Simulation summary

With DFT-r2SCAN, we obtain for HfGaGe (Cmcm) a unit cell volume of 212.0 Å³ and a number of formula units Z of 4.

With DFT-PBE, we obtain for PrRhCoTl4 (Pnma) a volume of the conventional unit cell (Z = 4) of 636.4 Å³.

With MACE-MPA-0 (machine-learned potential), we obtain for cubic Mg6WO8 (Fm-3m) a volume of the conventional unit cell of 642.1 Å³, a number of formula units Z of 4 and a volume per atom of 10.70 Å³.

Calculations on TiRuIr2 (P4/mmm) with DFT-PBEsol yield a volume of the unit cell (4 atoms) of 55.97 Å³.

Calculations on rhombohedral Ti2PdAl3 (R-3m) with DFT-r2SCAN yield a cell volume V (hexagonal axes, Z = 3) of 283.7 Å³.

With DFT-PBEsol, we obtain for M'-YTaO4 (P2/c) a cell volume V (Z = 2) of 145.3 Å³ and a volume per atom of 12.11 Å³.

Calculations on RbAu4In6 (P-6m2) with DFT-PBE yield a unit cell volume of 271.5 Å³ and a number of atoms in the cell of 11.

With DFT-r2SCAN, we obtain for tetragonal Pd4Ni5 (I4/mmm) a unit cell volume of 227.6 Å³, a number of formula units Z of 2 and a volume per atom of 12.65 Å³.

Calculations on rhombohedral RbKF2 (R-3m) with DFT (LDA) yield a unit cell volume (hexagonal axes) of 224.7 Å³ and a number of formula units Z of 3.

Calculations on monoclinic ZrTiGeSi3 (C2) with HISS yield a cell volume of 185.2 Å³ and a number of atoms in the cell of 12.

With r2SCAN+rVV10, we obtain for monoclinic CsInS2 (C2) a unit cell volume of 2981 Å³ and a number of atoms in the cell of 96.

With DFT-PBEsol, we obtain for Cr2CuRuNi2Ga2 (C222) (remark: not the ground state) a unit cell volume of 194.9 Å³ and a number of formula units Z of 2.

Calculations on tetragonal niobium oxide trichloride (P4_2/mnm) with r2SCAN+rVV10 yield a cell volume (Z = 4) of 450.8 Å³.

With rev-vdW-DF2, we obtain for Ta7PdSe (P4/nmm) a cell volume of 322.0 Å³ and a number of atoms in the cell of 18.

With DFT (LDA), we obtain for ZrO2 (C2/m) a unit cell volume (24 atoms) of 346.5 Å³ and a volume per atom of 14.44 Å³.

With WC, we obtain for hexagonal Ti2Se (P6_3/mmc) a conventional cell volume (Z = 2) of 102.1 Å³.

Calculations on orthorhombic Ti2PbSnO6 (Pmm2) with DFT-PBE yield a unit cell volume of 205.4 Å³, a number of atoms in the cell of 10 and a volume per atom of 20.54 Å³.

Calculations on rhombohedral SrGeF2I2 (R-3m) with DFT (LDA) yield a volume of the conventional unit cell (hexagonal axes) of 443.4 Å³ and a number of atoms in the cell of 18.

With DFT-PBEsol, we obtain for tetragonal tellurium (P4/mmm) a unit-cell volume of 31.26 Å³, a number of atoms in the cell of 1 and a volume per atom of 31.26 Å³.

Calculations on cubic vanadium(III) nitride with DFT-PBE yield a unit-cell volume (Z = 4) of 69.76 Å³.

Calculations on monoclinic Ga2MoO5 (C2/c) with DFT-r2SCAN yield a conventional cell volume of 1624 Å³ and a number of formula units Z of 20.

Calculations on orthorhombic dilithium metasilicate (Cmc2_1) with DFT-r2SCAN yield a volume of the conventional unit cell of 234.0 Å³ and a number of atoms in the cell of 24.

With DFT-r2SCAN, we obtain for tetragonal Mg4CuAg3 (P4/mmm) a unit cell volume of 138.6 Å³ and a number of atoms in the cell of 8.

Calculations on orthorhombic TiTaAl4 (Amm2) with PET-MAD-S 1.6 (machine-learned potential) yield a cell volume (12 atoms) of 188.7 Å³.

Calculations on CaCdGe (P-62m) with DFT-r2SCAN yield a cell volume V (9 atoms) of 206.6 Å³ and a volume per atom of 22.96 Å³.

Calculations on Y4Ir2AgAuC2 (I4/mmm) with PBEsol+SOC yield a cell volume V (20 atoms) of 374.9 Å³.

With DFT-PBE, we obtain for cubic LiRhPdBi (F-43m) a unit cell volume of 268.7 Å³ and a number of atoms in the cell of 16.

Calculations on tetragonal LaNiO3 (I4/mcm) with r2SCAN+U yield a unit cell volume of 226.8 Å³ and a number of formula units Z of 4.

With DFT-HSE06, we obtain for trigonal Zn2CuAl3 (P-3m1) a cell volume (Z = 1) of 91.97 Å³.

Calculations on hexagonal Hf3SiC2 (P6_3/mmc) with DFT-r2SCAN yield a unit cell volume of 174.1 Å³ and a number of atoms in the cell of 12.

With PET-OMAD-S (machine-learned potential), we obtain for cuprite-type disilver oxide a conventional cell volume of 104.5 Å³, a number of formula units Z of 2 and a volume per atom of 17.42 Å³.

With HSE03+SOC, we obtain for orthorhombic Mo4RhPt3 (Amm2) a volume of the unit cell of 235.8 Å³ and a number of atoms in the cell of 16.